Simulation summary

Compound	Space group	System	Method	Work function [eV]
Ni3Pt (001)	I4/mmm, no. 139	NiPt termination above 2 Ni	r²SCAN	5.27
BaIrGe (100)	P4/nmm, no. 129	10.5 Å thick film	DFT-LDA	2.07